## Ga3RhSc2 [Fmmm]
r2SCAN results
energy above hull: 62 meV/atom
cohesive energy: 4.45 eV/atom
states at Fermi level: 0.45 per eV per atom
unenhanced Sommerfeld coefficient: 6.30 mJ/(mol K²)
density: 6.50 g/cm³

## Pt3RhSr2Si4 [P-4m2]
r2SCAN results
energy above hull: 22 meV/atom
cohesive energy: 5.45 eV/atom
states at Fermi level: 0.46 per eV per atom
unenhanced Sommerfeld coefficient: 10.8 mJ/(mol K²)
density: 9.00 g/cm³
formation energy with spin-orbit coupling: -0.970 eV/atom

## CeRb2CsI8 [P2/m]
r2SCAN+rVV10 results
energy above hull: 34 meV/atom
cohesive energy: 2.97 eV/atom
states at Fermi level: 0.35 per eV per atom
unenhanced Sommerfeld coefficient: 10.0 mJ/(mol K²)
density: 4.60 g/cm³
formation energy with spin-orbit coupling: -1.431 eV/atom

## Pd2PtAgAu4 [P4/mmm]
r2SCAN results
energy above hull: 30 meV/atom
cohesive energy: 3.88 eV/atom
states at Fermi level: 0.38 per eV per atom
unenhanced Sommerfeld coefficient: 7.12 mJ/(mol K²)
density: 16.44 g/cm³
formation energy with spin-orbit coupling: -0.077 eV/atom

## Ir2Ti2Sc [Cmcm]
r2SCAN results
energy above hull: 95 meV/atom
cohesive energy: 6.35 eV/atom
states at Fermi level: 0.55 per eV per atom
unenhanced Sommerfeld coefficient: 6.50 mJ/(mol K²)
density: 10.89 g/cm³
formation energy with spin-orbit coupling: -0.815 eV/atom

## La3InAl8 [R3m]
r2SCAN results
energy above hull: 113 meV/atom
cohesive energy: 3.96 eV/atom
states at Fermi level: 0.63 per eV per atom
unenhanced Sommerfeld coefficient: 17.9 mJ/(mol K²)
density: 4.73 g/cm³

## PdLa2Si [P2_1/m]
r2SCAN results
energy above hull: 44 meV/atom
cohesive energy: 4.95 eV/atom
states at Fermi level: 0.58 per eV per atom
unenhanced Sommerfeld coefficient: 5.48 mJ/(mol K²)
density: 6.47 g/cm³

## Y6SbTe5 [C2/m]
r2SCAN+rVV10 results
energy above hull: 17 meV/atom
cohesive energy: 4.99 eV/atom
states at Fermi level: 0.50 per eV per atom
unenhanced Sommerfeld coefficient: 14.2 mJ/(mol K²)
density: 6.16 g/cm³
formation energy with spin-orbit coupling: -1.536 eV/atom